DFT results

When Li3Se2TaTe2 (Cm) is calculated with DFT (PBEsol), the conventional cell volume is 517.1 Å³ and the number of formula units Z is 2.

We ran PET-OMat-S (machine-learned potential) on AgGaZn (P3m1) and found that its unit cell volume (Z = 1) is 50.88 Å³.

When Cu5Ga2In (I4/mmm) is calculated with PET-OMAD-S (machine-learned potential) (remark: doubtful: it relaxed to a cell whose proportions differ from the given one's by over 8%), the unit cell volume is 215.8 Å³ and the number of formula units Z is 2.

We ran rVV10 on W3VS6Te2 (Imm2) and found that its volume of the conventional unit cell is 489.4 Å³ and its number of formula units Z is 2.

When LaLiP2Sn (Pmmm) is calculated with DFT (PBEsol), the cell volume V is 102.2 Å³ and the number of atoms in the cell is 5.

We ran PET-OMAD-S+D3(BJ) (machine-learned potential) on Hf2SSe5Zr (Cm) and found that its conventional cell volume (Z = 2) is 399.9 Å³ and its volume per atom is 22.21 Å³.

When MgO6P2 (C2/m) is calculated with SevenNet-l3i5 (machine-learned potential), the conventional cell volume (18 atoms) is 216.2 Å³ and the volume per atom is 12.01 Å³.

We ran DFT (PBEsol) on ScIn2GaN4 (R-3m) and found that its conventional cell volume (hexagonal axes) is 273.6 Å³ and its number of formula units Z is 3.

We ran r2SCAN meta-GGA on Ta3Nb3W (Cm) and found that its cell volume (Z = 2) is 247.8 Å³.

When C3Cr2Nb2 (C2/m) is calculated with r2SCAN meta-GGA, the unit cell volume is 155.7 Å³ and the number of atoms in the cell is 14.

We ran r2SCAN meta-GGA on stillwellite-type BBaO5P and found that its volume of the unit cell (24 atoms) is 308.6 Å³.

When CuTaTiV (Ama2) is calculated with DFT (PBEsol), the volume of the conventional unit cell (16 atoms) is 233.2 Å³ and the volume per atom is 14.57 Å³.